AgZn2GaTe4 (#121), n-type carriers by r²SCAN+SOC -> 900 K Seebeck coefficient when doped to 1e+18 carriers per cubic centimeter -391 uV/K, 900 K Seebeck coefficient when doped to 1e+19 carriers per cubic centimeter -220 uV/K, 900 K Seebeck coefficient when doped to 1e+20 carriers per cubic centimeter -151 uV/K
B20 PtAl (P213), electrons by HSE06+SOC -> 900 K Seebeck coefficient when doped to 1e+18 carriers per cubic centimeter 38 uV/K, 900 K Seebeck coefficient when doped to 1e+19 carriers per cubic centimeter 38 uV/K, 900 K Seebeck coefficient when doped to 1e+20 carriers per cubic centimeter 36 uV/K, 900 K Seebeck coefficient when doped to 1e+21 carriers per cubic centimeter 6 uV/K
CaB2S4 (Cccm), electrons by r²SCAN+SOC -> 900 K Seebeck coefficient when doped to 1e+18 carriers per cubic centimeter -569 uV/K, 900 K Seebeck coefficient when doped to 1e+19 carriers per cubic centimeter -372 uV/K, 900 K Seebeck coefficient when doped to 1e+20 carriers per cubic centimeter -185 uV/K
cubic perovskite AgNbO3, p-type carriers by HSE06+SOC -> 900 K Seebeck coefficient when doped to 1e+18 carriers per cubic centimeter 860 uV/K, 900 K Seebeck coefficient when doped to 1e+19 carriers per cubic centimeter 662 uV/K, 900 K Seebeck coefficient when doped to 1e+20 carriers per cubic centimeter 465 uV/K, 900 K Seebeck coefficient when doped to 1e+21 carriers per cubic centimeter 276 uV/K
CsAu3Se2 (#164), n-type carriers by r²SCAN+SOC -> 900 K Seebeck coefficient when doped to 1e+18 carriers per cubic centimeter -683 uV/K, 900 K Seebeck coefficient when doped to 1e+19 carriers per cubic centimeter -485 uV/K, 900 K Seebeck coefficient when doped to 1e+20 carriers per cubic centimeter -291 uV/K, 900 K Seebeck coefficient when doped to 1e+21 carriers per cubic centimeter -123 uV/K
tetragonal K2SnCl6 (P4/mnc), electrons by r²SCAN+SOC -> 900 K Seebeck coefficient when doped to 1e+18 carriers per cubic centimeter -577 uV/K, 900 K Seebeck coefficient when doped to 1e+19 carriers per cubic centimeter -380 uV/K, 900 K Seebeck coefficient when doped to 1e+20 carriers per cubic centimeter -193 uV/K
monoclinic ZrO2 (P21/c), electrons by r²SCAN+SOC -> 900 K Seebeck coefficient when doped to 1e+18 carriers per cubic centimeter -761 uV/K, 900 K Seebeck coefficient when doped to 1e+19 carriers per cubic centimeter -562 uV/K, 900 K Seebeck coefficient when doped to 1e+20 carriers per cubic centimeter -365 uV/K, 900 K Seebeck coefficient when doped to 1e+21 carriers per cubic centimeter -179 uV/K
Ag2HgGeSe3S (#8), p-type carriers by HSE06+SOC -> 900 K Seebeck coefficient when doped to 1e+18 carriers per cubic centimeter 490 uV/K, 900 K Seebeck coefficient when doped to 1e+19 carriers per cubic centimeter 509 uV/K, 900 K Seebeck coefficient when doped to 1e+20 carriers per cubic centimeter 322 uV/K, 900 K Seebeck coefficient when doped to 1e+21 carriers per cubic centimeter 157 uV/K
GaAlSb2 (#160), n-type carriers by r²SCAN+SOC (remark: The undoped crystal's own electrons and holes change the coefficient by 10 μV/K or more up to 10¹⁸ per cm³ at 900 K, and the second set's often at heavier doping and lower temperature too. Those values hang on the gap, and on giving electrons and holes the same relaxation time. r2SCAN usually makes a gap too narrow. HSE06 gives these bands a gap of 0.81 eV) -> 900 K Seebeck coefficient when doped to 1e+18 carriers per cubic centimeter -326 uV/K, 900 K Seebeck coefficient when doped to 1e+19 carriers per cubic centimeter -289 uV/K, 900 K Seebeck coefficient when doped to 1e+20 carriers per cubic centimeter -182 uV/K
Ga4SnO8 (#12), p-type carriers by r²SCAN+SOC -> 900 K Seebeck coefficient when doped to 1e+18 carriers per cubic centimeter 814 uV/K, 900 K Seebeck coefficient when doped to 1e+19 carriers per cubic centimeter 615 uV/K, 900 K Seebeck coefficient when doped to 1e+20 carriers per cubic centimeter 417 uV/K, 900 K Seebeck coefficient when doped to 1e+21 carriers per cubic centimeter 220 uV/K
stannite Cu2ZnSiS4, n-type carriers by r²SCAN+SOC -> 900 K Seebeck coefficient when doped to 1e+18 carriers per cubic centimeter -496 uV/K, 900 K Seebeck coefficient when doped to 1e+19 carriers per cubic centimeter -306 uV/K, 900 K Seebeck coefficient when doped to 1e+20 carriers per cubic centimeter -169 uV/K
BiInF6 (R-3), electrons by HSE06+SOC -> 900 K Seebeck coefficient when doped to 1e+18 carriers per cubic centimeter -761 uV/K, 900 K Seebeck coefficient when doped to 1e+19 carriers per cubic centimeter -562 uV/K, 900 K Seebeck coefficient when doped to 1e+20 carriers per cubic centimeter -365 uV/K, 900 K Seebeck coefficient when doped to 1e+21 carriers per cubic centimeter -171 uV/K
Zr3O3N2 (#8), p-type carriers by r²SCAN+SOC -> 900 K Seebeck coefficient when doped to 1e+18 carriers per cubic centimeter 763 uV/K, 900 K Seebeck coefficient when doped to 1e+19 carriers per cubic centimeter 565 uV/K, 900 K Seebeck coefficient when doped to 1e+20 carriers per cubic centimeter 366 uV/K, 900 K Seebeck coefficient when doped to 1e+21 carriers per cubic centimeter 165 uV/K
TiRhAs (#62), p-type carriers by r²SCAN+SOC (remark: The undoped crystal's own electrons and holes change the coefficient by 10 μV/K or more up to 10²¹ per cm³ at 300 K, up to 10²¹ at 600 K and up to 10²¹ at 900 K, and the second set's often at heavier doping and lower temperature too. Those values hang on the overlap, and on giving electrons and holes the same relaxation time. r2SCAN can close a real gap. HSE06 gives these bands no gap) -> 900 K Seebeck coefficient when doped to 1e+18 carriers per cubic centimeter 14 uV/K, 900 K Seebeck coefficient when doped to 1e+19 carriers per cubic centimeter 15 uV/K, 900 K Seebeck coefficient when doped to 1e+20 carriers per cubic centimeter 19 uV/K, 900 K Seebeck coefficient when doped to 1e+21 carriers per cubic centimeter 51 uV/K
ZrS2 (#166), p-type carriers by HSE06+SOC -> 900 K Seebeck coefficient when doped to 1e+18 carriers per cubic centimeter 721 uV/K, 900 K Seebeck coefficient when doped to 1e+19 carriers per cubic centimeter 524 uV/K, 900 K Seebeck coefficient when doped to 1e+20 carriers per cubic centimeter 326 uV/K, 900 K Seebeck coefficient when doped to 1e+21 carriers per cubic centimeter 144 uV/K
Sr3CaSn4O12 (#6), p-type carriers by HSE06+SOC -> 900 K Seebeck coefficient when doped to 1e+18 carriers per cubic centimeter 822 uV/K, 900 K Seebeck coefficient when doped to 1e+19 carriers per cubic centimeter 624 uV/K, 900 K Seebeck coefficient when doped to 1e+20 carriers per cubic centimeter 426 uV/K, 900 K Seebeck coefficient when doped to 1e+21 carriers per cubic centimeter 231 uV/K
double perovskite Sr2CaUO6, p-type carriers by r²SCAN+SOC -> 900 K Seebeck coefficient when doped to 1e+18 carriers per cubic centimeter 807 uV/K, 900 K Seebeck coefficient when doped to 1e+19 carriers per cubic centimeter 608 uV/K, 900 K Seebeck coefficient when doped to 1e+20 carriers per cubic centimeter 410 uV/K, 900 K Seebeck coefficient when doped to 1e+21 carriers per cubic centimeter 213 uV/K
KLi2As (#59), n-type carriers by HSE06+SOC -> 900 K Seebeck coefficient when doped to 1e+18 carriers per cubic centimeter -472 uV/K, 900 K Seebeck coefficient when doped to 1e+19 carriers per cubic centimeter -278 uV/K, 900 K Seebeck coefficient when doped to 1e+20 carriers per cubic centimeter -115 uV/K
HgGeTe (#156), n-type carriers by HSE06+SOC -> 900 K Seebeck coefficient when doped to 1e+18 carriers per cubic centimeter -14 uV/K, 900 K Seebeck coefficient when doped to 1e+19 carriers per cubic centimeter -14 uV/K, 900 K Seebeck coefficient when doped to 1e+20 carriers per cubic centimeter -14 uV/K, 900 K Seebeck coefficient when doped to 1e+21 carriers per cubic centimeter -14 uV/K
LBO (LiB3O5) (Pna21), holes by r²SCAN+SOC (remark: The holes are so heavy that they may hop rather than move in bands, which the calculation assumes) -> 900 K Seebeck coefficient when doped to 1e+18 carriers per cubic centimeter 802 uV/K, 900 K Seebeck coefficient when doped to 1e+19 carriers per cubic centimeter 603 uV/K, 900 K Seebeck coefficient when doped to 1e+20 carriers per cubic centimeter 405 uV/K, 900 K Seebeck coefficient when doped to 1e+21 carriers per cubic centimeter 206 uV/K
Ca4SiN4 (P21/c), electrons by r²SCAN+SOC -> 900 K Seebeck coefficient when doped to 1e+18 carriers per cubic centimeter -569 uV/K, 900 K Seebeck coefficient when doped to 1e+19 carriers per cubic centimeter -372 uV/K, 900 K Seebeck coefficient when doped to 1e+20 carriers per cubic centimeter -186 uV/K
Ag2In2GeSe6 (#9), n-type carriers by r²SCAN+SOC (remark: The undoped crystal's own electrons and holes change the coefficient by 10 μV/K or more up to 10¹⁸ per cm³ at 900 K, and the second set's often at heavier doping and lower temperature too. Those values hang on the gap, and on giving electrons and holes the same relaxation time. r2SCAN usually makes a gap too narrow. HSE06 gives these bands a gap of 1.34 eV) -> 900 K Seebeck coefficient when doped to 1e+18 carriers per cubic centimeter -409 uV/K, 900 K Seebeck coefficient when doped to 1e+19 carriers per cubic centimeter -247 uV/K, 900 K Seebeck coefficient when doped to 1e+20 carriers per cubic centimeter -104 uV/K
VSbO2F6 (#2), p-type carriers by HSE06+SOC (remark: The holes are so heavy that they may hop rather than move in bands, which the calculation assumes) -> 900 K Seebeck coefficient when doped to 1e+18 carriers per cubic centimeter 788 uV/K, 900 K Seebeck coefficient when doped to 1e+19 carriers per cubic centimeter 589 uV/K, 900 K Seebeck coefficient when doped to 1e+20 carriers per cubic centimeter 390 uV/K, 900 K Seebeck coefficient when doped to 1e+21 carriers per cubic centimeter 185 uV/K
K3BAs2 (#15), n-type carriers by HSE06+SOC -> 900 K Seebeck coefficient when doped to 1e+18 carriers per cubic centimeter -684 uV/K, 900 K Seebeck coefficient when doped to 1e+19 carriers per cubic centimeter -486 uV/K, 900 K Seebeck coefficient when doped to 1e+20 carriers per cubic centimeter -291 uV/K, 900 K Seebeck coefficient when doped to 1e+21 carriers per cubic centimeter -107 uV/K